1. strontium calcium ruthenium sulfide (Sr₂CaRuS₆) (I4/m, No. 87): GGA-PBEsol unit cell volume 431.2 Å³, number of atoms in the cell 20, volume per atom 21.56 Å³
2. AgCuAl (I4mm): r²SCAN (remark: doubtful: it relaxed to a cell whose proportions differ from the given one's by over 8%) unit cell volume (6 atoms) 86.10 Å³, volume per atom 14.35 Å³